Q: What does r2SCAN+rVV10 give for Li2Y2USe6 in No. 12?
A: The hole effective mass along [010] is 14 m_0 and the hole eff. mass (10° from a) is 29 m_0.

Q: What does r2SCAN+U+rVV10 give for Tl2MoOF5 in I4mm?
A: The hole effective mass m_h* in the (001) plane is 22 m_0 and the c-axis hole effective mass is 14 m_0.

Task: estimate the r2SCAN+rVV10 result for Y2AgAuSe4 in No. 187.
Answer: hole effective mass m_h* in the (001) plane 0.59 m_0 and c-axis hole effective mass 0.60 m_0

Q: What does r2SCAN give for Ba2SnS3F2 in No. 62?
A: The c-axis hole effective mass is 1.2 m_0, the hole mass along the a-axis is 1.4 m_0 and the hole effective mass along [010] is 16 m_0.

Task: estimate the r2SCAN+rVV10 result for Rb2PtBr4 in No. 139.
Answer: hole effective mass m_h* in the (001) plane 14 m_0 and c-axis hole effective mass 4.5 m_0

Task: estimate the r2SCAN+rVV10 result for Ba2DyPaS6 in No. 14.
Answer: hole eff. mass (17° from ab-plane normal) 3.1 m_0, hole eff. mass (17° from a) 3.9 m_0 and hole effective mass along [010] 4.8 m_0

Q: What does r2SCAN give for SrAgPoF in No. 129?
A: The hole effective mass m_h* in the (001) plane is 0.36 m_0.

Q: What does r2SCAN+rVV10 give for C10H10BrO5P in No. 2?
A: The hole eff. mass (5° from [1−10]) is 1.9 m_0, the hole eff. mass (14° from [110]) is 8.3 m_0 and the hole eff. mass (10° from ab-plane normal) is 14 m_0.